Calculated properties

We ran r²SCAN on Ti₂Ta₂AlC₃ in R3̄m and found that its ρ_calc is 8.85 g/cm^3, its formation energy with respect to competing phases is 4 meV/atom, its cohesion energy is 7.29 eV/atom and its total DOS at the Fermi energy is 0.24 per eV per atom.
We ran r²SCAN on FeCo₄In₅ in P4/mmm and found that its ρ_calc is 9.294 g/cm^3, its ⟨dNN⟩ is 2.700 Å, its lattice parameter a is 3.105 Å, its unit-cell edge length c is 16.04 Å and its average nearest-neighbor distance at the 8-coordinate In site is 2.720 Å.
When MnGa₂ in P4/mmm is calculated with r²SCAN, the ρ_calc is 6.60 g/cm^3.
We ran r²SCAN on Li₂B₂Se₅ in C2/c and found that its ρ_calc is 4.27 g/cm^3, its formation energy with respect to competing phases is -8 meV/atom and its cohesion energy is 3.74 eV/atom.
When TmAgSe₂ in P3̄m1 is calculated with r²SCAN, the ρ_calc is 7.70 g/cm^3 and the formation energy with respect to competing phases is 12 meV/atom. When TmAgSe2 (orthorhombic, AgErSe2 type, P212121) is measured, the density is 7.35 g/cm³ (X-ray density).
We ran r²SCAN on La3Si in Pnma and found that its ρ_calc is 5.67 g/cm^3.